First-principles data

Task: estimate the r2SCAN result for calcium magnesium tantalum nitride (CaMg3Ta2N6) [C2/m].
Answer: unit-cell volume (Z = 2) 270.5 Å³

Q: What does r2SCAN give for intermetallic BaCaLa2Ir [P4/mmm]?
A: The unit-cell volume is 193.1 Å³ and the number of atoms in the cell is 5.

Q: What does r2SCAN give for intermetallic MgNi2Zn2 [P4/mbm]?
A: The unit-cell volume is 131.7 Å³ and the number of atoms in the cell is 10.

Task: estimate the r2SCAN result for CsSmW2O8 [C2/c].
Answer: unit-cell volume 676.8 Å³ and number of atoms in the cell 48

Task: estimate the r2SCAN result for nickel gold chromium sulfide (NiAuCrS3) [P3m1].
Answer: unit-cell volume (6 atoms) 104.6 Å³

Q: What does r2SCAN give for N7PSn4 [R3]?
A: The unit-cell volume (hexagonal axes) is 438.7 Å³ and the number of formula units Z is 3.

Task: estimate the r2SCAN result for BiHgOS [C2].
Answer: unit-cell volume (Z = 4) 345.9 Å³

Task: estimate the LDA result for titanium zirconium sulfide (TiZrS4) [P-3m1].
Answer: unit-cell volume 228.0 Å³ and number of formula units Z 2